{"formula": "Ru2Si", "sg": "Pnma", "xc": "PET-OMat-S (machine-learned potential)", "volume of the unit cell (12 atoms) [Å³]": 158.9, "volume per atom [Å³]": 13.24}
{"formula": "PbMn4O8", "sg": "C2/m", "xc": "r2SCAN+U", "volume of the unit cell (Z = 2) [Å³]": 289.9, "volume per atom [Å³]": 11.15}
{"formula": "GeS3Sc6Se2", "sg": "C2/m", "xc": "r2SCAN", "volume of the unit cell [Å³]": 459.1, "number of atoms in the cell": 24}
{"formula": "HfN4NbZr2", "sg": "R-3m", "xc": "PET-OMat-S (machine-learned potential)", "volume of the unit cell (hexagonal axes) [Å³]": 281.4, "number of formula units Z": 3}
{"formula": "Ni2SbTe", "sg": "P-6m2", "xc": "r2SCAN", "volume of the unit cell [Å³]": 70.84, "number of formula units Z": 1}
{"formula": "Ba3Lu2O7", "sg": "I4/mmm", "xc": "PBEsol", "volume of the unit cell (24 atoms) [Å³]": 392.0}
{"formula": "hexagonal SZn", "xc": "PET-OMAD-S (machine-learned potential)", "volume of the unit cell [Å³]": 76.91, "number of atoms in the cell": 4, "volume per atom [Å³]": 19.23}
{"formula": "MnSiP", "sg": "Cmce", "xc": "r2SCAN", "volume of the unit cell (48 atoms) [Å³]": 583.2}
{"formula": "Pb4SeSn2Te5", "sg": "P3m1", "xc": "MACE-MPA-0 (machine-learned potential)", "volume of the unit cell [Å³]": 404.3, "number of atoms in the cell": 12, "volume per atom [Å³]": 33.69}
{"formula": "Si4Ge3C", "sg": "P3m1", "xc": "GFN1-xTB (tight binding)", "volume of the unit cell (8 atoms) [Å³]": 159.8}
{"formula": "CeI2O", "sg": "R3m", "xc": "rev-vdW-DF2", "volume of the unit cell (hexagonal axes) [Å³]": 326.2, "number of formula units Z": 3, "volume per atom [Å³]": 27.18}
{"formula": "Al2CaNi3", "sg": "P6/mmm", "xc": "PET-OMat-S (machine-learned potential)", "volume of the unit cell [Å³]": 90.86, "number of atoms in the cell": 6}
{"formula": "Ge7S2Se2Te3", "sg": "R-3m", "xc": "PBEsol", "volume of the unit cell (hexagonal axes) [Å³]": 944.7, "number of atoms in the cell": 42}
{"formula": "BSi2Ti6", "sg": "P-62m", "xc": "SevenNet-l3i5 (machine-learned potential)", "volume of the unit cell (Z = 1) [Å³]": 132.5}
{"formula": "BTi", "sg": "Pnma", "xc": "PBEsol", "volume of the unit cell [Å³]": 83.22, "number of formula units Z": 4, "volume per atom [Å³]": 10.40}
{"formula": "Cu3Au-type InLa3", "xc": "SevenNet-0 (machine-learned potential)", "volume of the unit cell [Å³]": 130.7, "number of atoms in the cell": 4, "volume per atom [Å³]": 32.67}
{"formula": "NbWO4", "sg": "Cmmm", "xc": "PBEsol", "volume of the unit cell [Å³]": 135.7, "number of formula units Z": 2}
{"formula": "B2 GaRu", "sg": "Pm-3m", "xc": "vdW-DF-cx", "volume of the unit cell [Å³]": 27.35, "number of atoms in the cell": 2}
{"formula": "BCl2CsO3Zn2", "sg": "R32", "xc": "r2SCAN+D3(BJ)", "volume of the unit cell (hexagonal axes, 27 atoms) [Å³]": 615.5}
{"formula": "CdHgSeTe", "sg": "R3m", "xc": "Stillinger-Weber (force field)", "volume of the unit cell (hexagonal axes) [Å³]": 368.0, "number of formula units Z": 3}
{"formula": "NiRh2Y4", "sg": "R-3m", "xc": "r2SCAN", "volume of the unit cell (hexagonal axes) [Å³]": 468.5, "number of atoms in the cell": 21}
{"formula": "C2SiZr", "sg": "P3m1", "xc": "PET-MAD-S 1.6 (machine-learned potential)", "volume of the unit cell [Å³]": 107.0, "number of formula units Z": 2}
{"formula": "Sb5Sc4Ti", "sg": "I4/mmm", "xc": "r2SCAN", "volume of the unit cell (Z = 2) [Å³]": 493.8}
{"formula": "HfZr2N4", "sg": "Pnma", "xc": "r2SCAN", "volume of the unit cell [Å³]": 344.1, "number of formula units Z": 4}
{"formula": "Zr3Mo3C2N4", "sg": "P-3m1", "xc": "r2SCAN", "volume of the unit cell (Z = 1) [Å³]": 139.7}
{"formula": "H4HfV2", "sg": "I41/a", "xc": "PBE", "volume of the unit cell (Z = 4) [Å³]": 229.7}
{"formula": "AlNi12P3", "sg": "P4/mmm", "xc": "HSE06", "volume of the unit cell (16 atoms) [Å³]": 166.4, "volume per atom [Å³]": 10.40}
{"formula": "rock-salt LaAs", "sg": "Fm-3m", "xc": "PBEsol", "volume of the unit cell [Å³]": 228.2, "number of atoms in the cell": 8}
{"formula": "Si2Sn", "sg": "P3m1", "xc": "GFN1-xTB (tight binding)", "volume of the unit cell [Å³]": 151.2, "number of atoms in the cell": 6}
{"formula": "BBaH5", "sg": "Pmmn", "xc": "r2SCAN", "volume of the unit cell [Å³]": 155.3, "number of formula units Z": 2}
{"formula": "HfO8WY2", "sg": "C2", "xc": "r2SCANh", "volume of the unit cell [Å³]": 295.0, "number of formula units Z": 2}
{"formula": "Ba2O4V", "sg": "I4/mmm", "xc": "r2SCAN", "volume of the unit cell [Å³]": 212.3, "number of formula units Z": 2}